lead sulfide (100) [Fm3̄m] covered by V₃S(110) [I4̄2m] by r2SCAN+rVV10 (remark: this method failed a lab check: work of separation) → work of separation 1.73 J/m²
molybdenum ditelluride (0001) [P6₃/mmc] covered by ditellurium pentoxide (101̄) [P2₁] by r2SCAN+rVV10 → work of separation 0.31 J/m², shortest distance across 3.07 Å, interface dipole 0.51 eV
cuprous oxide (110) [Pn3̄m] covered by barium calcium tungstate (112) [I4/m], lattice match 2 by r2SCAN+rVV10 → work of separation 1.17 J/m², shortest distance across 1.80 Å, interface dipole -1.07 eV
silicon(100) [Fd3̄m] covered by rubidium trisulfide (010) [Cmc2₁], lattice match 3 by r2SCAN+rVV10 → work of separation 1.55 J/m², shortest distance across 2.07 Å, interface dipole -0.451 eV
Pt₃Sn(111)/rock salt-structured niobium carbide (110) interface by r2SCAN+rVV10 (remark: this method failed its lab check) → work of separation 3.82 J/m², work of adhesion (at most twice the metal's surface energy) 3.42 J/m², contact angle 0 degrees
gallium telluride (201̄) [C2/m] covered by molybdenum diphosphide (010) [Cmc2₁] by r2SCAN+rVV10 (remark: this method failed a lab check: work of separation) → work of separation 0.252 J/m²
P-3m1 TiTe2(0001) on Ia-3 La2O3(110) by r2SCAN+rVV10 (remark: this method failed a lab check: work of separation) → work of separation 0.388 J/m²
P-3m1 MgBr2(0001) on P63/mmc MoSe2(0001) by r2SCAN+rVV10 → work of separation 0.224 J/m², shortest distance across 3.67 Å, interface dipole -0.0898 eV
gadolinium oxide (110) [Ia3̄] covered by indium niobate (110) [P2/c] by r2SCAN+rVV10 → work of separation 2.63 J/m², shortest distance across 1.97 Å, interface dipole 1.97 eV
bismuth oxide (101̄) [P2₁/c] covered by barium oxide (100) [Fm3̄m] by r2SCAN+rVV10 → work of separation 0.658 J/m², shortest distance across 2.21 Å, interface dipole -1.22 eV
ruthenium(0001)/Ca-terminated orthorhombic perovskite-structured calcium zirconate (010) interface by r2SCAN+rVV10 (remark: this method failed a lab check: a work of adhesion's change between two substrates) → work of separation 1.20 J/m², work of adhesion (at most twice the metal's surface energy) 1.20 J/m², contact angle 129 degrees
thorium oxyselenide (001) [P4/nmm] covered by lanthanum oxide (0001) [P3̄m1] by r2SCAN+rVV10 → work of separation 0.360 J/m², shortest distance across 3.13 Å, interface dipole -0.147 eV
neodymium monosulfide (100) [Fm3̄m] covered by scandium antimonide (100) [Fm3̄m] by r2SCAN+rVV10 → work of separation 1.46 J/m², shortest distance across 2.72 Å, contact potential 1.89 eV
nickel antimonide (101̄0) [P6₃/mmc] covered by niobium nitride (101̄1) [P6̄m2] by r2SCAN+rVV10 → work of separation 2.45 J/m², shortest distance across 2.40 Å, contact potential -1.07 eV
magnesium fluoride (100) [P4₂/mnm] covered by Ti₂InN(101̄0) [P6₃/mmc] by r2SCAN+rVV10 (remark: this method failed a lab check: work of separation) → work of separation 0.75 J/m²
RbSmS₂(0001) [R3̄m] covered by indium nitride (0001)A [P6₃mc] by r2SCAN+rVV10 → work of separation 0.39 J/m², shortest distance across 2.76 Å, interface dipole 2.34 eV
titanium nitride (100) [Fm3̄m] covered by TiRe(100) [Pm3̄m] by r2SCAN+rVV10 → work of separation 5.99 J/m², shortest distance across 2.06 Å, contact potential 1.65 eV
Fm-3m PbTe(110) on P-4m2 InGaP2(112) [zincblende (110)] by r2SCAN+rVV10 → work of separation 0.49 J/m², shortest distance across 2.50 Å, interface dipole -0.67 eV
lanthanum(0001) [P6₃/mmc] covered by calcium(111) [Fm3̄m] by r2SCAN+rVV10 → work of separation 1.28 J/m², shortest distance across 3.55 Å, contact potential -0.185 eV
lutetium niobate (110) [C2/c] covered by sodium fluoride (100) [Fm3̄m], lattice match 3 by r2SCAN+rVV10 → work of separation 0.827 J/m², shortest distance across 2.15 Å, interface dipole -0.546 eV
barium titanate (100) [Amm2] covered by yttrium disilicate (110) [C2/m] by r2SCAN+rVV10 → work of separation 1.47 J/m², shortest distance across 2.00 Å, interface dipole -0.34 eV
R-3m Sb2Te3(0001) on Fm-3m GeTe(111) by r2SCAN+rVV10 → work of separation 0.49 J/m², shortest distance across 3.13 Å
Fm-3m CaS(100) on Ibam SiSe2(010), fit 2 by r2SCAN+rVV10 → work of separation 0.234 J/m², shortest distance across 3.20 Å, interface dipole 0.0620 eV
P-4m2 Ga2AsP(100) [zincblende (110)] on F-43m ZnS(110) by r2SCAN+rVV10 → work of separation 1.69 J/m², shortest distance across 2.32 Å, interface dipole -0.02 eV
P4/mmm MnPt(110) on Fm-3m PaN(111) by r2SCAN+rVV10 → work of separation 3.82 J/m², shortest distance across 2.75 Å, contact potential 1.35 eV
magnesium oxide (100) [Fm3̄m] covered by silver phosphate (100) [P4̄3n] by r2SCAN+rVV10 → work of separation 0.92 J/m², shortest distance across 2.09 Å, interface dipole 0.68 eV
R-3c AlF3(01-12) on P63mc CdS(11-20) by r2SCAN+rVV10 → work of separation 0.93 J/m², shortest distance across 2.25 Å, interface dipole 1.97 eV
boron nitride (110) [F4̄3m] covered by ZnPdF₆(011̄2) [R3̄] by r2SCAN+rVV10 → work of separation 1.54 J/m², shortest distance across 1.41 Å, interface dipole 0.96 eV
lanthanum rhodate (100) [Pnma] covered by AlGaAs₂(112) [P4̄m2] [zincblende (110)], lattice match 3 by r2SCAN+rVV10 → work of separation 2.12 J/m², shortest distance across 1.88 Å, interface dipole 0.856 eV
silver gallium telluride (110) [I4̄2d] covered by potassium chloride (110) [Fm3̄m] by r2SCAN+rVV10 → work of separation 0.393 J/m², shortest distance across 2.46 Å, interface dipole -1.64 eV
YAg(110) [Pm3̄m] covered by ZrPtGe(100) [Pnma] by r2SCAN+rVV10 → work of separation 2.92 J/m², shortest distance across 2.58 Å, contact potential 1.60 eV
F-43m ZnTe(110) on Pm-3m Na3OCl(110) by r2SCAN+rVV10 → work of separation 1.04 J/m², shortest distance across 1.92 Å, interface dipole 3.65 eV